Calculated properties

We ran r2SCAN+rVV10 on Mn2SiTe4 in Pnma and found that its volumetric mass density is 5.44 g cm⁻³, its energy relative to competing phases is 31 meV/atom and its crystal binding energy relative to isolated atoms is 3.45 eV per atom.

When BiAsSe3 in R3m is calculated with rev-vdW-DF2, the volumetric mass density is 6.67 g cm⁻³ and the energy relative to competing phases is 30 meV/atom.

When amorphous (ZrO2)0.734(Al2O3)0.266 is calculated with r2SCAN+rVV10 (remark: a learned potential made the glass), the gravimetric density is 4.630 g cm⁻³, the E is 144.308 GPa, the average cation coordination number is 5.697, the mean bond distance is 2.023 Å and the energy of formation is -3.475 eV per atom.

When W2Ti2KN5 in R-3m is calculated with r²SCAN, the volumetric mass density is 8.86 g cm⁻³, the crystal binding energy relative to isolated atoms is 6.09 eV per atom and the N(E_F) is 0.24 per eV per atom.

When TiCu2Gd2La2O10 in P2_1/c is calculated with r2SCAN+U, the volumetric mass density is 7.19 g cm⁻³ and the energy relative to competing phases is 8 meV/atom.

When TiSnO3 in R-3c is calculated with r²SCAN, the volumetric mass density is 5.946 g cm⁻³, the ⟨d_NN⟩ is 2.081 Å, the cell parameter a is 5.547 Å, the c-axis lattice parameter is 13.49 Å and the average nearest-neighbor distance at the 12-coordinate Sn site is 2.774 Å.

When IrY6Ge2 in P-62m is calculated with r²SCAN, the volumetric mass density is 6.32 g cm⁻³.

When Fe3Nb3B in Fd-3m is calculated with r²SCAN, the volumetric mass density is 7.75 g cm⁻³, the energy relative to competing phases is 116 meV/atom, the crystal binding energy relative to isolated atoms is 5.80 eV per atom and the N(E_F) is 0.76 per eV per atom.